formula  space group  case  method  remark  result
ordered Ba$_{0.5}$Ca$_{0.5}$Ag$_2$  P6/mmm, hexagonal  -  r2SCAN meta-GGA  -  unscreened Drude plasma frequency ħω_p 4.28 eV; minimum Drude plasma frequency over polarization directions 3.10 eV; energy of the lowest-lying plasmon 8.07 eV; plasmonic quality factor −ε$_1$/ε$_2$ at 633 nm 0.84; solar absorptance α$_s$ (opaque) 36 %; daylight transmission at 10 nm thickness 43 %
copper hydride  P6$_3$mc, hexagonal  -  BLYP  -  modulus of elasticity in shear (isotropic) 29.4 GPa; polycrystalline elastic modulus E 79.5 GPa; isotropic Poisson's ratio 0.354; elastic stiffness c11 130 GPa; elastic stiffness c12 71.4 GPa; elastic stiffness c13 71.2 GPa
Zr$_3$Rh$_2$PdIn$_2$Al  Amm2, orthorhombic  -  r2SCAN meta-GGA  -  C$_{11}$ 150 GPa; C$_{12}$ 113 GPa; C$_{13}$ 123 GPa; C$_{22}$ 214 GPa; C$_{23}$ 96.7 GPa; C$_{33}$ 226 GPa
RbB$_{18}$N$_{18}$(N$_3$)  Pm, monoclinic  -  HSE06 hybrid DFT  -  theoretical SOC-corrected band gap 4.71 eV
CdMnTeO6  P-31c  -  r²SCAN+U  -  net magnetization 0.33 T
MnSc$_2$CrO$_6$  P2$_1$/c, monoclinic  -  r²SCAN+U  -  energy offset ΔE to the next same-spin valence band 0.25 eV
arsenopyrite (iron arsenic sulfide)  -  (001)-oriented surface, top layer As, then S  r2SCAN meta-GGA  -  out-of-plane displacement of outer arsenic atoms (positive away from the slab centre) -0.21 angstrom
CaNi$_2$Si  P6$_3$/mmc, hexagonal  -  r2SCAN meta-GGA  -  DOS at the Fermi level 0.54 per eV per atom
calcium zirconate  Cmcm, orthorhombic  -  r2SCAN meta-GGA  -  vibrational free energy F$_{vib}$ at T = 50 K 62 meV per atom; vibrational free energy F$_{vib}$ at T = 100 K 61 meV per atom; vibrational free energy F$_{vib}$ at T = 200 K 52 meV per atom; vibrational free energy F$_{vib}$ at T = 298 K 36 meV per atom; vibrational free energy F$_{vib}$ at T = 600 K -50 meV per atom; vibrational free energy F$_{vib}$ at T = 1000 K -221 meV per atom
CsMn2SnBr8  P-3  -  r²SCAN+U+rVV10  -  E_above_hull 111 meV per atom; D$_{calc}$ 4.26 g/cc; formation energy with SOC -1.165 eV/atom
C$_{12}$H$_{13}$N$_3$  P$\bar{1}$, triclinic  -  r²SCAN+rVV10  -  E_above_hull 190 meV per atom; cohesive energy per atom 4.91 eV/atom; D$_{calc}$ 1.33 g/cc
K$_4$BeP$_2$  R$\bar{3}$m, rhombohedral  point defect K$_{\mathrm{i}}$, in the growth that favours it most  r²SCAN+rVV10 with HSE06 band edges  -  defect formation energy at mid-gap -0.31 eV
ZrTi$_2$Ni$_2$Pd$_2$As$_4$  Pm, monoclinic  -  r²SCAN + SOC  The undoped crystal's own electrons and holes change the coefficient by 10 μV/K or more up to 10²⁰ per cm³ at 300 K, up to 10²¹ at 600 K and up to 10²¹ at 900 K, and the second set's often at heavier doping and lower temperature too. Those values, of which some even have their sign reversed, hang on the overlap, and on giving electrons and holes the same relaxation time. r2SCAN can close a real gap  intrinsic Seebeck coefficient at 300 K -14 μV K⁻¹; intrinsic Seebeck coefficient at 600 K -8 μV K⁻¹; intrinsic Seebeck coefficient at 900 K -1 μV K⁻¹
cubic potassium magnesium fluoride (100) deposited on cubic cobalt aluminate (100)  -  -  r²SCAN+rVV10  -  shortest film–substrate distance 1.81 angstrom; potential step due to the interface dipole -2.80 eV
Tl$_2$BaTe$_2$  R$\bar{3}$m, rhombohedral  -  r²SCAN+rVV10  -  electric field gradient V$_{zz}$ at Te -4.82 ×10²¹ V/m²; Te-site field-gradient asymmetry parameter 0.00
La$_2$FeHgO$_6$  R$\bar{3}$, rhombohedral  -  r2SCAN meta-GGA  -  D$_{calc}$ 7.737 g/cc; ⟨d$_{NN}$⟩ 2.065 angstrom; lattice constant a 5.897 angstrom; cell length c 13.47 angstrom; ⟨d$_{NN}$⟩ (Hg site, 6-fold coordination) 2.312 angstrom
TaSn$_2$  I4/mcm, tetragonal  -  r2SCAN meta-GGA  -  shortest Ta–Ta distance 2.78 angstrom; NN Ta–Sn separation 2.96 angstrom
CsNaRuCl6  C2  -  r²SCAN+rVV10  -  CB effective mass m$_e$* at 19° from the a* direction 15 m0
Ba$_2$AgSbO$_6$  I4/m, tetragonal  -  r2SCAN meta-GGA  -  largest phonon frequency in the Brillouin zone 696 cm-1; ⟨ω$_{ph}$⟩ 281 cm-1; Debye temp. (from avg. phonon frequency) 538 K; largest phonon band gap 146 cm-1; phonon zero-point energy E$_{ZP}$ 52.2 meV per atom; specific heat at constant volume at 298 K 0.346 J/(g K)
FeAsO4  Imma  -  r²SCAN+U  -  vibrational free energy F$_{vib}$ at T = 50 K 75 meV per atom; vibrational free energy F$_{vib}$ at T = 100 K 74 meV per atom; vibrational free energy F$_{vib}$ at T = 200 K 66 meV per atom; vibrational free energy F$_{vib}$ at T = 298 K 51 meV per atom; vibrational free energy F$_{vib}$ at T = 600 K -29 meV per atom; vibrational free energy F$_{vib}$ at T = 1000 K -189 meV per atom
Ca$_2$Ir$_3$PtGa$_4$  P$\bar{4}$m2, tetragonal  -  r2SCAN meta-GGA  -  DOS at E$_F$ with SOC 0.36 per eV per atom
GdHg  Pm$\bar{3}$m, cubic  -  r2SCAN meta-GGA  -  net spin moment 3.9 Bohr magnetons per atom
Ti$_3$Ni$_4$Sb$_4$  I$\bar{4}$2m, tetragonal  -  r2SCAN meta-GGA  -  ε$_{inf}$ 20.0; ionic dielectric constant 5.13; refraction index 4.47; Δn 0.040; below-gap reflectance 0.402; electronic polarizability α$_e$ 41.4 Å³ per formula unit
Be$_2$Al$_2$Si$_2$P$_5$N  P1, triclinic  -2.4% uniaxial strain along [100]  r2SCAN meta-GGA  doubtful  ε$_s$ 11
FeHC5O4  C2/m  -  r²SCAN+U and HSE06  -  wavenumber of the most intense infrared band 1542 cm-1; intensity of the strongest infrared line 2635 km/mol; total infrared absorption intensity 6792 km/mol; largest ω$_{LO}$ among the polar modes 3214 cm-1
(110)-oriented TeSeO$_4$ surface  Pmc2$_1$, orthorhombic  -  r2SCAN meta-GGA  -  surface energy 0.4 J/m2
Ti$_2$O$_2$F$_3$  Cc, monoclinic  -  r²SCAN+U and HSE06  signs depend on the cell's orientation  e$_{31}$ component of the piezoelectric stress tensor -0.53 C m⁻²; e$_{32}$ component of the piezoelectric stress tensor -0.26 C m⁻²; e$_{33}$ component of the piezoelectric stress tensor -0.24 C m⁻²; e$_{35}$ component of the piezoelectric stress tensor 0.35 C m⁻²
rubidium peroxide  Immm, orthorhombic  -  HSE06 hybrid DFT  -  theoretical electronic band gap 3.4 eV
Ni$_3$Ir  Cmmm, orthorhombic  -  r²SCAN + SOC  -  spin contribution to the magnetization 0.64 T
Pd8In2Te  P4/mmm  -  Ziman's formula (on r²SCAN's electron-phonon coupling, with PBEsol's spin-orbit correction)  -  d ln ρ$_e$-ph/dT at T = 300 K (r2SCAN, SOC-corrected where applicable) 0.348 % per K
monolayer ZrNCl on Ir(100)  -  -  r²SCAN+rVV10  -  unrelaxed work of adhesion 0.413 J/m2; monolayer–substrate separation 3.15 angstrom; contact work function 5.74 eV; vacuum level with the sheet relative to that without it -0.765 eV
Cu$_2$CdGeSe$_2$S$_2$  C2, monoclinic  point defect V$_{\mathrm{Ge}}$, in the growth that favours it most  r²SCAN with HSE06 band edges  -  E$_{form}$ at the VBM (q = -2) 5.24 eV; E$_{form}$ at the VBM (q = -4) 8.09 eV